Calculated properties

Crystal & Space group & Theory & Maximum phonon energy [meV] \\
\hline
LaRu2P2 & I4/mmm & r²SCAN & 50 \\
orthorhombic Zr2Al3 intermetallic & Fdd2 & r²SCAN & 49 \\
NiAs-type IrSb & - & r²SCAN & 25 \\
hexagonal vanadium gallium carbide (V4GaC3) & P6_3/mmc & r²SCAN & 92 \\
tetragonal lanthanum cobalt boride (LaCo2B2) & I4/mmm & r²SCAN & 80 \\